Calculated properties

Crystal  Symmetry  Theory  Thermal expansion coefficient along the a axis at 300 K [×10⁻⁶ K⁻¹]  α_b (300 K) [×10⁻⁶ K⁻¹]  Lattice thermal expansion coefficient (1/c)(dc/dT) at 300 K [×10⁻⁶ K⁻¹]  expt.
orthorhombic GdTiO₃  -  r2SCAN+U  -0.6  14.5  12.5  -
FeB-type LaSi  Pnma  r²SCAN  8.5  12.5  8.6  linear thermal expansion coefficient = 8.3 10⁻⁶/K (293 to 793 K)